At the r2SCAN+rVV10 level, Pb15TiO17 (space group No. 25) shows an average on-site force constant of Pb of 151 N/m, an average on-site force constant of Ti of 425 N/m and an average on-site force constant of O of 133 N/m.